DFT results

With DFT (PBEsol), we obtain for K2TeI3Br in Fmm2 a cell volume V (Z = 4) of 1145 Å³.